DFT results

formula	symmetry	method	volume of the conventional unit cell [Å³]	number of atoms in the cell	volume per atom [Å³]
LiCuO	No. 139	MACE-MPA-0+D3(BJ) (machine-learned potential)	271.8	24	11.33